Simulation summary

r2SCAN+rVV10 gives C9H13Cl2N3O4PtS in #2 a hole effective mass mh* at 12° from [010] of 7.1 m_e and a mh* (16° from a*) of 20 m_e.

r2SCAN+rVV10 gives Ac2AgIn in #225 a mean atomic volume of 32.6 Å3/atom.

GGA-PBEsol gives ZnGeP2 in #39 a median photon energy hν for optical transitions of 3.587 eV and an energy per atom referenced to the I-42d atomic arrangement of 31.51 meV per atom.

PET-OMat-S (machine-learned potential) gives V3Co2 in #123 a C44 of 74.67 GPa, a ν (Hill average) of 0.359, a longitudinal wave speed cL in a polycrystal of 6.082 km/s, a vt (polycrystal) of 2.856 km/s and a Debye temperature from elastic wave velocities of 413.7 K.

r2SCAN+rVV10 predicts that a-(ZnO)0.434(SnO2)0.361(Ga2O3)0.175(In2O3)0.03 (remark: a learned potential made the glass) has a Cahill-Pohl minimum thermal conductivity at room temperature of 0.99 W/mK, a high-temperature minimum thermal conductivity (Cahill model) of 1.1 W/mK, a longitudinal elastic wave speed of 5.25 km/s and a shear sound velocity of 2.70 km/s.

DFT-LDA gives H2HgNCl in #51 (+0.5% uniaxial strain along [010]) a lowest optical phonon frequency at Γ (imaginary shown as negative) of 44.91 1/cm.

WC gives a Fe_In center in w-InN (1 in 18) a calculated occupied-unoccupied gap of 0.000 eV.

GW (G0W0@r2SCAN) predicts that příbramite (CuSbSe2) in Pnma has a quasiparticle weight at the conduction band minimum of 0.76.

HSE predicts that a Ge_Ag center in Ag2O3 in #43 (1 in 12) has a calculated widest gap in the density of states around EF of 1.537 eV and a calculated occupied-unoccupied gap of 0.000 eV.

r2SCAN+rVV10 predicts that Bi5S7 in C2/m has a shear modulus of elasticity of 14.7 GPa, an elastic modulus (E) of 39.8 GPa, a Poisson ratio of 0.35, a mass density of 6.84 g/cc, a modulus of hydrostatic compression of 43.1 GPa and a universal anisotropic index of 0.78.

r²SCAN predicts that CaNi4Zn in F-43m has an imaginary dielectric function ε2 (interband only) at 3 eV of 8.0 and an imaginary dielectric function ε2 (interband only) at 5 eV of 5.7.

r²SCAN predicts that Mg2Pd5 in #15 has a main component Vzz of the EFG tensor at Mg of -0.23 ×10²¹ V/m², an electric field gradient asymmetry η at the magnesium nucleus of 0.57, a size of the Mg NMR quadrupolar coupling CQ of 1.12 MHz and a position of the highest-frequency peak in the magnesium NQR spectrum of 0.317 MHz.

r2SCAN+rVV10 predicts that C5H5BrN2 in #14 has an energy separation between the two highest valence bands of 0.00 eV.

r²SCAN gives CaRhPd in #74 a main component Vzz of the EFG tensor at Ca of -0.36 ×10²¹ V/m², an electric field gradient asymmetry η at the calcium nucleus of 0.00, a size of the Ca NMR quadrupolar coupling CQ of 0.352 MHz, a position of the highest-frequency peak in the calcium NQR spectrum of 0.075 MHz, a main component Vzz of the EFG tensor at Rh of -4.34 ×10²¹ V/m² and an electric field gradient asymmetry η at the rhodium nucleus of 0.68.

PET-MAD-S 1.6+D3(BJ) (machine-learned potential) predicts that Cu2CdSiSe4 in #121 has a mean atomic volume of 22.0 Å3/atom.

HSE gives CsRb2I2Br in #139 a calculated min. direct gap of 4.92 eV, a calculated Eg^SOC of 4.59 eV and a calculated SOC-corrected minimum direct gap of 4.59 eV.